Calculated properties

Au2MnRhS4 (space group P2), 1 + 1 superlattice by LDA → calculated E<sub>gap</sub> 0.00 eV
VCo3 (space group P63/mmc), -3% biaxial strain in the (0001) plane by HSE06 → calculated E<sub>gap</sub> 0.00 eV
Ir1 Ni3 Y2 (space group R-3m), on the lattice of Sc2IrNi3 by SOGGA11 → calculated E<sub>gap</sub> 0.00 eV
In1 La3 Te6 (space group Cmc2<sub>1</sub>) by HSE06 → calculated E<sub>gap</sub> 1.54 eV
F4 Ir1 (space group Fdd2), at 2.5 GPa by HSE12s → calculated E<sub>gap</sub> 2.23 eV
Ag1 Ga1 Te2 (space group R3m) by vdW-DF-cx → calculated E<sub>gap</sub> 0.00 eV [experimental value: Ag1 Ga1 Te2 (chalcopyrite, I-42d): band gap 1.31 eV (300 K, direct)]
Br10 K4 O1 Ru2 (space group I4/mmm) by HSE06 → calculated E<sub>gap</sub> 1.44 eV
Ga1 I4 In2 Na1 (space group P2/m) by TPSSh → calculated E<sub>gap</sub> 1.90 eV
Al1 Ga2 N4 Y1 (space group Pm) by SCAN → calculated E<sub>gap</sub> 1.67 eV
Ba2 H2 S1 (space group P-3m1) by AM05 → calculated E<sub>gap</sub> 2.02 eV
Ga1 Pt1 Zr1 (space group P6<sub>3</sub>/mmc), +1.5% uniaxial strain along [11-20], other dimensions held by HSE06 → calculated E<sub>gap</sub> 0.00 eV
AgAu (space group I41/amd) by HSE06 → calculated E<sub>gap</sub> 0.00 eV
TiS2 (space group R-3m) by HSE06 → calculated E<sub>gap</sub> 0.65 eV [experimental value: TiS2 (CdI2 type, P-3m1): band gap 0.3 eV (single crystal)]
Au3 Ti2 (space group Cmcm) by vdW-DF → calculated E<sub>gap</sub> 0.00 eV
Y3ScTe6 (space group R-3) by r²SCAN+rVV10 → calculated E<sub>gap</sub> 1.63 eV
Pd3 Te8 (space group R-3), +0.8% uniaxial strain along [0001] by AM05 → calculated E<sub>gap</sub> 0.00 eV